First-principles data

compound & space group & theory & remark & result & measured \\
\hline
Cd$_3$S$_2$Se & I$\bar{4}$m2 & DFT (PBEsol) & - & density ρ 5.130 g/cm³; average nearest-neighbor distance ⟨d$_{NN}$⟩ 2.549 angstrom; lattice parameter a 4.187 angstrom; lattice constant c 17.73 angstrom; average Cd-site bond length (4 nearest neighbors) 2.563 angstrom & - \\
CdSiP$_2$ chalcopyrite & - & r²SCAN+rVV10 with independent particles and HSE06's gap, at long wavelengths & - & static birefringence Δn (IPA) 0.044; n(0) (IPA) 3.03 & size of the birefringence 0.051 (at 2066 nm, 300 K, negative birefringence (ne < no)), refractive index 3.379 (at 632.8 nm, along c, 300 K) \\
LiGaSe2 & Ima2 & PBEsol+D3(BJ) & doubtful: it includes the strain energy of another functional's geometry & formation energy from the elements -0.8 eV atom⁻¹ & - \\
InGaS$_2$ & P6$_3$mc & r²SCAN+rVV10, averaged at 300 K & - & average effective mass of holes 0.48 m_e & - \\